La3MgZn2 in P4/mmm was studied in r²SCAN, where its mean La Bader volume equals 27.9 Å3, its mean Mg Bader volume equals 29.0 Å3 and its mean Zn Bader volume equals 27.9 Å3.
BiVO$_{4}$ (bismuth vanadate) in P4/nbm, No. 125 was studied in r²SCAN, where its theoretical bandgap equals 1.6 eV.
Hf6NiRh5 in Immm was studied in r²SCAN, where its bare plasma frequency ω$_{pl}$ equals 4.57 eV, its Fermi velocity v$_{F}$ (rms) equals 4.61 ×10⁵ m/s, its product of electrical resistivity ρ and carrier mean free path λ equals 11.4 ×10⁻¹⁶ Ω m², its plasma frequency along the direction where it is lowest equals 3.76 eV, its maximum Drude plasma frequency equals 5.84 eV and its figure of merit ρλ along the optimal transport axis equals 7.06 ×10⁻¹⁶ Ω m².
CrO$_{2}$Cl$_{2}$ in P2$_{1}$, No. 4 (at a pressure of 0.5 GPa) was studied in LC-ωPBE, where its theoretical bandgap equals 9.0 eV.
A carbon dopant on an arsenic site in ordered BeSnAs$_{1.5}$P$_{0.5}$ in C2, No. 5 (4c lattice site at (0.25, 0.74, 0.7) in reduced coordinates) was studied in DD-RSH-CAM, where its charge-state transition level (-1/0) referenced to the VBM equals 0.03 eV and its charge-state transition level (-1/0) under the CBM equals 1.35 eV.
CaScPt$_{2}$Al in I$\bar{4}$m2, No. 119 was studied in r²SCAN, where its interband ε$_{2}$ averaged over 800–2500 nm equals 24.
Within r2SCAN+U, Ba$_{2}$MnTeO$_{6}$ in Fm$\bar{3}$m, No. 225 is found to have a principal EFG component V$_{zz}$ at the Ba site of -0.025 ×10²¹ V/m², an unsigned quadrupole coupling constant (QCC) of Ba of 0.140 MHz, a highest Ba NQR frequency of 0.070 MHz and an asymmetry parameter of the electric field gradient at Mn of 0.00.
Within r2SCAN+D3(BJ), NbMoSSe$_{3}$ in Pmm2, No. 25 is found to have a cell parameter a of 3.358 Å, a unit-cell edge length b of 12.68 Å and a lattice parameter c of 5.807 Å.
a film of hexagonal CdBr$_{2}$(0001) [4H polytype] on rhombohedral NiCl$_{2}$(0001) was studied in r2SCAN+rVV10, where its work per unit area to separate the interface into two free surfaces equals 0.188 J/m², its minimum distance across the interface d$_{min}$ equals 3.59 Å and its interfacial dipole shift equals 0.0275 eV.
Within r2SCAN+SOC, Cu$_{2}$O (cuprous oxide) in Imma, No. 74 (remark: The undoped crystal's own electrons and holes change the coefficient by 10 μV/K or more up to 10²⁰ per cm³ at 300 K, up to 10²¹ at 600 K and up to 10²¹ at 900 K, and the second set's often at heavier doping and lower temperature too. Those values, of which some even have their sign reversed, hang on the overlap, and on giving electrons and holes the same relaxation time. r2SCAN can close a real gap. HSE06 gives these bands a gap of 0.80 eV) is found to have a σ/τ (undoped, 300 K) of 2.1 ×10¹⁸ per Ω m s, a σ/τ (undoped, 600 K) of 5.0 ×10¹⁸ per Ω m s and a σ/τ (undoped, 900 K) of 8.6 ×10¹⁸ per Ω m s.
Within r²SCAN, MnRuRhZn in F$\bar{4}$3m, No. 216 is found to have an optical reflectivity R at 450 nm of 56 %, an optical reflectivity R at 550 nm of 56 %, an optical reflectivity R at 633 nm of 60 % and an optical reflectivity R at 650 nm of 60 %.
Within r2SCAN+rVV10, C$_{17}$H$_{14}$Cu$_{2}$I$_{2}$NP in P$\bar{1}$, No. 2 is found to have a bulk modulus B$_{0}$ of 10 GPa.